| compound | symmetry | case | measured | theory | result |
|---|---|---|---|---|---|
| ScRhAs | Pnma | (001) surface, thickness t = 3.7 Å | - | PBEsol | work function 3.20 eV |
| Sc4PdCu2Ga | R-3m | +1% biaxial strain in the (11-20) plane, other dimensions held | - | r2SCAN | calculated band gap 0.00 eV |
| V₄Ru₅Pd | P4/mmm | - | - | r²SCAN+SOC | magnetic anisotropy constant 0.011 MJ/m³; magnetic anisotropy energy 0.0047 meV per magnetic atom; spin magnetisation 0.08 T |
| monoclinic CuNbO₃ (110) on top of tetragonal zirconium germanate (112) | - | - | - | r²SCAN+rVV10 | work of separation 1.79 J/m²; shortest distance across 1.75 Å; interface dipole -0.14 eV |
| tetragonal AISe | - | hydrogen interstitial (Hᵢ), at the chemical potential limit most favorable to the defect | - | r²SCAN+rVV10 with HSE06 band edges | formation energy with Fermi level at valence band top (charge +1) 0.79 eV; formation energy with Fermi level at valence band top (charge 0) 1.71 eV; formation energy with Fermi level at valence band top (charge -1) 2.98 eV |
| Cu₂ZnSiS₂Se₂ | Fmm2 | - | - | LDA | hole mass (harmonic mean over directions) 0.377 m_e |
| alpha-V2O5 | Pmmn | - | bulk modulus 50 GPa | r²SCAN+rVV10 | highest mode slope -10.0 cm-1/GPa; highest mode Gruneisen parameter -0.46; least Gruneisen parameter of modes from 50 cm-1 -1.0; bulk modulus 48 GPa |
| Li2NaTaS4 | P-42m | - | - | HSE06 | calculated smallest direct gap 4.279 eV |
| Ti3Zn4Al5 | Pmmm | - | - | r2SCAN | shear modulus 88 GPa; Young's modulus 210 GPa |
| sinoite (disilicon dinitride oxide) | - | O 1s, reference: IrO2, in space group 136 | - | r2SCAN | binding energy from the valence band top 530.22 eV; binding energy shift 0.22 eV; initial state part of the shift -2.61 eV; screening part of the shift 2.82 eV |
| NaBa4Ta3O12 | Im-3m | +3% shear strain between [110] and [001] | - | HSE06 | calculated band gap 4.56 eV |
| La2PdZn3Ge4 | P-4m2 | - | - | r2SCAN | colour CIELAB (L*) 81; colour CIELAB (a*) -1; colour CIELAB (b*) 1; colour CIELAB (C*) 2 |
| Rh₂Zr₃Cd | Fmmm | in the Rh₂CdIn₃ lattice | - | HSE06 | lowest optical phonon at the zone centre (negative if imaginary) -88.77 cm⁻¹ |
| HfTi₂Ru₃Fe₃Ge₃ | Imm2 | - | - | SevenNet-0 (machine-learned potential) | energy of formation -0.53 eV per atom |
| TaCoGa | P6̄m2 | - | - | r2SCAN | mean Bader basin volume (Ta) 14.4 Å³; mean Bader basin volume (Co) 13.7 Å³; mean Bader basin volume (Ga) 14.0 Å³ |
| Th₃Co₃Sb₄ | I4̄3d | - | - | r2SCAN | electrons per atom (filled shells, Sb 5s) 1.5; band centre from the Fermi level (filled shells, Sb 5s) -9.60 eV; electrons per atom (filled shells, Sb 5p) 3.5; band centre from the Fermi level (filled shells, Sb 5p) -2.99 eV |